With r²SCAN, we obtain for orthorhombic ZnPdPtZr (space group Imm2) (constrained to the ZrPtNiZn lattice) a calculated band gap Eg of 0.0 eV.
Calculations on cubic GaIrNb6(201) surface (space group Pm-3) with r²SCAN yield a work function of 4.2 eV.
Calculations on rhombohedral NiZnF6 (space group R-3) with DD-RSH-CAM with spin-orbit coupling yield a calculated band gap Eg of 6.2 eV.
Calculations on Ag3Au3Sn2 (space group C2/m) with r²SCAN yield an interband part of Im ε(ω) at a photon energy of 3 eV of 9.5 and an interband part of Im ε(ω) at a photon energy of 5 eV of 4.2.